DFT results

Within DFT-r2SCAN, InPt2Sc (P4/mmm) is found to have a closest Sc–Pt contact distance of 2.85 Å and a closest Pt–In contact distance of 2.86 Å.
Within r2SCAN+rVV10, C7H6Cl2O3S (P-1) is found to have a closest H–O contact distance of 1.02 Å, a closest C–H contact distance of 1.09 Å, a closest C–O contact distance of 1.19 Å, a nearest-neighbour spacing d(C–C) of 1.51 Å, a closest C–Cl contact distance of 1.76 Å and a closest C–S contact distance of 1.79 Å.
CsHg2InCl8 (P-1) was studied in r2SCAN+rVV10, where its closest Hg–Cl contact distance equals 2.36 Å, its closest In–Cl contact distance equals 2.44 Å and its closest Cs–Cl contact distance equals 3.41 Å.
Within DFT-r2SCAN, C2Na2Pd (P-3m1) is found to have a nearest-neighbour spacing d(C–C) of 1.26 Å, a closest Pd–C contact distance of 1.99 Å and a closest Na–C contact distance of 2.61 Å.